* GaAl$_{7}$N$_{4}$As$_{4}$ [R3m]: PBEsol conventional cell volume (hexagonal axes) 763.3 Å³, number of formula units Z 3
* ZnSn$_{2}$ [Fm$\bar{3}$m]: mBEEF unit cell volume (Z = 4) 296.9 Å³